Computed values

## Zr3RuAl3Si2 (P-62m)
DFT (r2SCAN) results
perceptual lightness L*: 75
a* (CIELAB colour): 3
CIE b*: -3
metric chroma C*$_{ab}$: 4

## Ag$_5$NiSn$_2$ (R3m)
hybrid DFT (HSE06) results
calculated band-gap energy: 0.00 eV